[SOGGA] La2Se3 in R-3c, rhombohedral: computed direct gap Eg,dir = 2.289 eV [experiment: La2Se3 (I-43d): band gap 2.3 eV]
[r²SCAN+D3(BJ)] NaNCO in Cmcm, orthorhombic, at p = 8 GPa: computed direct gap Eg,dir = 5.171 eV